| formula | symmetry | method | maximum Pockels coefficient r_max [pm/V] | largest EO figure of merit n³r [pm/V] | largest electro-optic n³r normalised to the permittivity along the field [pm/V] |
|---|---|---|---|---|---|
| Ca2MoO5 | C2 | DFT-r2SCAN | 2.10 | 13.9 | 1.24 |